MACE-MPA-0 (machine-learned potential) run on Ga2Al2B3Sb7 (R3m, no. 160) finished: G_VRH = 27.41 GPa, isotropic Young's modulus in the Voigt–Reuss–Hill (VRH) scheme = 71.97 GPa, C11 = 98.76 GPa, C12 = 41.43 GPa, C13 = 44.40 GPa, C33 = 123.1 GPa
DFT-PBEsol run on MgZnSe2 (P-6m2) finished: G_VRH = 17.59 GPa, isotropic Young's modulus in the Voigt–Reuss–Hill (VRH) scheme = 47.83 GPa, C11 = 86.03 GPa, C12 = 65.04 GPa, C13 = 35.53 GPa, C33 = 75.78 GPa
Stillinger-Weber (force field) run on ZnCd7S2Se4Te2 (Imm2) finished: G_VRH = 29.17 GPa, isotropic Young's modulus in the Voigt–Reuss–Hill (VRH) scheme = 74.28 GPa, highest phonon frequency at q = 0 for the cell used in the calculation = 377.1 cm⁻¹, formation energy referenced to the Amm2 phases of Cd4SSe2Te and Zn4SSe2Te = 22.08 meV atom⁻¹, Voigt-Reuss-Hill Poisson ratio ν_VRH = 0.273, v_L (polycrystal) = 4.094 km/s
PET-OMat-S (machine-learned potential) run on CrRu (Pm-3m, no. 221) finished: G_VRH = 49.36 GPa, isotropic Young's modulus in the Voigt–Reuss–Hill (VRH) scheme = 132.9 GPa, C11 = 149.2 GPa, C12 = 140.7 GPa, C44 = 144.8 GPa, Voigt-Reuss-Hill Poisson ratio ν_VRH = 0.346